Computed values

Compound & Space group & Functional & Result \\
\hline
HfGeO4 & I41/a & PET-MAD-S 1.6 (machine-learned potential) & cell volume V (24 atoms) 247.4 Å³ \\
Ga₆P₅As & #157 & r²SCAN & cell volume V 247.7 Å³; number of atoms in the cell 12 \\
SnSi₃Ge₄ & #215 & GFN1-xTB (tight binding) & cell volume V 192.6 Å³; number of formula units Z 1; volume per atom 24.07 Å³ \\
Sr₂Pd₆GaSn & #12 & r²SCAN & cell volume V 435.6 Å³; number of atoms in the cell 20 \\
NaAlTe₂ & #119 & r²SCAN+rVV10 & cell volume V (Z = 2) 240.8 Å³ \\
Y2Ge2O7 & P-1 & r²SCAN & cell volume V (44 atoms) 564.5 Å³ \\
Pd & - & PET-OMat-S (machine-learned potential) & cell volume V (4 atoms) 61.31 Å³ \\
ZnAl₂SiN₄ & #6 & PET-OMat-S (machine-learned potential) & cell volume V (8 atoms) 85.14 Å³ \\
AgTi₂O₅ & #63 & r²SCAN & cell volume V (32 atoms) 394.2 Å³ \\
MnFeCo₂ & #123 & OFR2 & cell volume V (Z = 1) 45.00 Å³; volume per atom 11.25 Å³ \\
V₂Mn₄GeSi & #123 & HSE12 & cell volume V 89.56 Å³; number of atoms in the cell 8 \\
VNO & #109 & r²SCAN & cell volume V 129.7 Å³; number of formula units Z 4 \\
Ba2SmMgN3 & C2/m & r²SCAN & cell volume V (28 atoms) 585.2 Å³; volume per atom 20.90 Å³ \\
Zr₂Mn₃Fe & #5 & r²SCAN & cell volume V 190.8 Å³; number of formula units Z 2 \\
RuCu₃ & #187 & HISS+SOC & cell volume V 49.69 Å³; number of atoms in the cell 4 \\
Co₃PdSi₄ & #146 & r²SCAN & cell volume V (hexagonal axes) 273.2 Å³; number of formula units Z 3 \\
L12 VNi₃ & - & r²SCAN & cell volume V (Z = 1) 43.99 Å³ \\
Ti₂V₂Si₄As₃P & #107 & MS1 & cell volume V (24 atoms) 351.6 Å³ \\
Sc₄MgZnO₈ & #216 & rigid-ion Morse (force field) & cell volume V 667.8 Å³; number of formula units Z 4; volume per atom 11.93 Å³ \\
ZnCd3Se4 & I-42m & PBE+D3(BJ) & cell volume V (16 atoms) 375.0 Å³; volume per atom 23.44 Å³ \\
Zr₂CuAuGa₂ & #156 & r²SCAN & cell volume V 105.5 Å³; number of formula units Z 1; volume per atom 17.58 Å³ \\
rock-salt LaS & - & AM05 & cell volume V (Z = 4) 196.0 Å³; volume per atom 24.50 Å³ \\
AgAl & #166 & GGA-PBE & cell volume V (hexagonal axes) 204.5 Å³; number of formula units Z 6 \\
RhPd & #141 & GGA-PBEsol & cell volume V (Z = 4) 112.0 Å³; volume per atom 13.99 Å³ \\